First-principles data

| formula | functional | −ΔE_ads(SO2) [kJ mol⁻¹] | −ΔE_ads(CO2) [kJ mol⁻¹] | mass per unit volume [g/cm³] | pore limiting diameter [Å] |
|---|---|---|---|---|---|
| Mg(fluoropyrazine)[Pt(CN)4] at −1.1% strain | PBE-D4 | 68.8 | 38.8 | 1.76 | 3.9 |